Calculated properties

| formula | symmetry | method | result |
|---|---|---|---|
| MoW3S7Te | P3m1 | SCAN+rVV10 | unit cell volume (12 atoms) 225.9 Å³ |
| Sc8AlC4 | I4/m | r2SCAN meta-GGA | volume of the conventional unit cell 446.9 Å³; number of formula units Z 2 |
| AlInSe₂ | I4̄2d, #122 | DFT-LDA | unit-cell volume 404.7 Å³; number of formula units Z 4 |
| O₇Pr₂Sn₂ | Fd3̄m, #227 | r2SCAN meta-GGA | cell volume (88 atoms) 1215 Å³ |
| MgAg2GeTe4 | I-42m | DFT (PBEsol) | cell volume (Z = 2) 495.9 Å³ |
| Li2NaInCl6 | R3 | optB88-vdW | unit cell volume (hexagonal axes, Z = 3) 665.4 Å³ |
| hcp Al | P63/mmc | SevenNet-l3i5 (machine-learned potential) | unit cell volume (2 atoms) 32.97 Å³; volume per atom 16.48 Å³ |
| CaGe₂Zn₂ | C2/m, #12 | r2SCAN meta-GGA | volume of the unit cell 191.2 Å³; number of atoms in the cell 10 |
| RhPt | R-3m | DFT (PBE) | conventional cell volume (hexagonal axes) 88.94 Å³; number of formula units Z 3 |
| F₄₀Ge₂Mg₃Zn₁₅ | P1, #1 | HSE06 hybrid DFT | unit cell volume (60 atoms) 721.2 Å³ |
| Ba₃O₉PbZr₂ | P3̄m1, #164 | r2SCAN meta-GGA | cell volume (Z = 1) 226.9 Å³; volume per atom 15.13 Å³ |
| Ba₁₇Ca₉MnO₂₇ | P3m1, #156 | PBE0 | unit cell volume 994.1 Å³; number of atoms in the cell 54; volume per atom 18.41 Å³ |
| Bi₃Br₂NaO₄ | Amm2, #38 | PET-OMat-S+D3(BJ) (machine-learned potential) | cell volume (Z = 2) 385.8 Å³ |
| AlN₂Ti | P4/mmm, #123 | DFT (PBEsol) | cell volume (Z = 1) 35.67 Å³ |
| LaNi | P21/m | DFT (PBEsol) | unit-cell volume (4 atoms) 86.78 Å³ |
| BaSrSbCl | P4/mmm | r2SCAN meta-GGA | cell volume V (Z = 1) 148.7 Å³; volume per atom 37.18 Å³ |
| Ge₂O₃Se | P2₁, #4 | MACE-MPA-0 (machine-learned potential) | unit cell volume (Z = 2) 224.8 Å³ |
| HfSe₂Te₂W | P6̄m2, #187 | BEEF-vdW | unit-cell volume 157.8 Å³; number of formula units Z 1 |
| CuC₅O₂N₂H₃Br | Pmc2₁, #26 | r²SCAN+rVV10 | conventional cell volume 334.9 Å³; number of atoms in the cell 28; volume per atom 11.96 Å³ |
| C₅PbSi₄ | R3m, #160 | DFT (PBEsol) | volume of the conventional unit cell (hexagonal axes, Z = 3) 351.4 Å³; volume per atom 11.71 Å³ |
| Al₅IrTi | P4/mmm, #123 | mBEEF | cell volume V 111.6 Å³; number of atoms in the cell 7 |
| BaO₆SiTe | P312, #149 | HSE06 hybrid DFT | conventional cell volume (9 atoms) 124.9 Å³; volume per atom 13.88 Å³ |
| H₂STeY₂ | P3̄m1, #164 | MS1 | conventional cell volume (Z = 1) 104.5 Å³ |
| ClHRa | P4/nmm, #129 | r²SCAN+rVV10 | unit cell volume 150.1 Å³; number of atoms in the cell 6 |
| dibasic lead sulfate (O₆Pb₃S) | P2₁/m, #11 | rev-vdW-DF2 | volume of the conventional unit cell (20 atoms) 330.6 Å³ |
| marcasite-type OsP₂ | - | DFT (PBEsol) | cell volume (Z = 2) 87.30 Å³ |
| BeCLi₂ | P3m1, #156 | r2SCAN meta-GGA | unit cell volume (4 atoms) 41.16 Å³; volume per atom 10.29 Å³ |
| O₂Sr | Cmcm, #63 | HSE06 hybrid DFT | conventional cell volume (Z = 4) 208.3 Å³ |
| AgInSn | P2/m | BEEF-vdW | unit cell volume (6 atoms) 150.3 Å³; volume per atom 25.05 Å³ |
| Hg₅S₂Te₄Zn | P3m1, #156 | Stillinger-Weber (force field) | volume of the conventional unit cell 355.6 Å³; number of atoms in the cell 12 |
| LaPdSi₂ | Cmcm, #63 | r2SCAN meta-GGA | unit-cell volume 315.2 Å³; number of atoms in the cell 16 |
| BNb₂Ti | Cmcm, #63 | r2SCAN meta-GGA | unit cell volume (Z = 4) 229.0 Å³ |